First-principles data

Compound & Symmetry & Theory & Result \\
\hline
Cr2FeO6Ti & P1, triclinic & r2SCAN+U & elastic stiffness constant C45 -2.8 GPa; elastic stiffness constant C46 -19.8 GPa; elastic stiffness constant C56 -4.5 GPa \\
CuIrTe4 & C2/m, monoclinic & r2SCAN+rVV10 & elastic stiffness constant C46 -7.8 GPa \\
CaK2O7V2 & P-1, triclinic & DFT (r2SCAN) & elastic stiffness constant C45 0.9 GPa; elastic stiffness constant C46 -0.5 GPa; elastic stiffness constant C56 -5.2 GPa \\
S6Ta2Ti & C2/m, monoclinic & r2SCAN+rVV10 & elastic stiffness constant C11 54.5 GPa; elastic stiffness constant C12 21.0 GPa; elastic stiffness constant C13 49.8 GPa; elastic stiffness constant C22 173 GPa; elastic stiffness constant C23 25.4 GPa; elastic stiffness constant C33 81.8 GPa \\
C18H28N4O8 & P-1, triclinic & r2SCAN+rVV10 & elastic stiffness constant C11 21.9 GPa; elastic stiffness constant C12 11.9 GPa; elastic stiffness constant C13 10.5 GPa; elastic stiffness constant C22 17.2 GPa; elastic stiffness constant C23 7.1 GPa; elastic stiffness constant C33 20.1 GPa \\
AsBaNi2P & I4mm, tetragonal & DFT (r2SCAN) & elastic stiffness constant C11 150 GPa; elastic stiffness constant C12 16.9 GPa; elastic stiffness constant C13 62.3 GPa; elastic stiffness constant C33 98.6 GPa; elastic stiffness constant C44 42.4 GPa; elastic stiffness constant C66 23.6 GPa \\
Zr4CoNiP2 & Pm & DFT (r2SCAN) & elastic stiffness constant C11 295 GPa; elastic stiffness constant C12 102 GPa; elastic stiffness constant C13 88.2 GPa; elastic stiffness constant C22 258 GPa; elastic stiffness constant C23 116 GPa; elastic stiffness constant C33 236 GPa \\
Sc5SiTe5 & C2/m & r2SCAN+rVV10 & elastic stiffness constant C46 0.3 GPa \\
AsSe3Te2Y6 & C2/m, monoclinic & r2SCAN+rVV10 & elastic stiffness constant C44 60.1 GPa; elastic stiffness constant C55 62.6 GPa; elastic stiffness constant C66 39.0 GPa; elastic stiffness constant C15 -24.3 GPa; elastic stiffness constant C25 23.3 GPa; elastic stiffness constant C35 -1.1 GPa \\
SSe2Zn3 & Cc, monoclinic & DFT (r2SCAN) & elastic stiffness constant C11 120 GPa; elastic stiffness constant C12 48.3 GPa; elastic stiffness constant C13 39.9 GPa; elastic stiffness constant C22 120 GPa; elastic stiffness constant C23 40.2 GPa; elastic stiffness constant C33 128 GPa \\
CrLiMnO4 & Imma, orthorhombic & r2SCAN+U & elastic stiffness constant C11 282 GPa; elastic stiffness constant C12 68.4 GPa; elastic stiffness constant C13 97.5 GPa; elastic stiffness constant C22 224 GPa; elastic stiffness constant C23 107 GPa; elastic stiffness constant C33 222 GPa \\
Co2Gd2O7Sr & P21, monoclinic & r2SCAN+U & elastic stiffness constant C44 80.6 GPa; elastic stiffness constant C55 79.6 GPa; elastic stiffness constant C66 67.6 GPa; elastic stiffness constant C15 -1.0 GPa; elastic stiffness constant C25 2.1 GPa; elastic stiffness constant C35 -0.6 GPa \\